r2SCAN shifted to the HSE06 gap predicts that ZrAuGa (F-43m, cubic) has a direct optical absorption coefficient α at λ = 589 nm of 36 per μm and an ideal solar cell efficiency for a 0.5 μm thick absorber with direct absorption only of 26.7 %.
r2SCAN+U shifted to the HSE06 gap gives La2NiMnO6 (Fm-3m, cubic) a direct optical absorption coefficient α at λ = 589 nm of 0.00 per μm and an ideal solar cell efficiency for a 0.5 μm thick absorber with direct absorption only of 1.2 %.